First-principles data

With r2SCAN, we obtain for a V_O^{0} center in cubic Bi2Pt2O7 (bismuth platinate) [#227] a change in total supercell magnetisation on introducing a vacancy of 0.00 μB.
With r2SCAN, we obtain for a V_Pt^{0} center in cubic PbPtS [#198] a change in total supercell magnetisation on introducing a vacancy of 0.00 μB.
With r2SCAN, we obtain for a V_Ni^{0} center in orthorhombic W2NiRu [#59] a change in total supercell magnetisation on introducing a vacancy of 0.00 μB.
Calculations on a V_O^{0} center in orthorhombic perovskite strontium zirconate [#62] with r2SCAN yield a change in total supercell magnetisation on introducing a vacancy of 0.00 μB.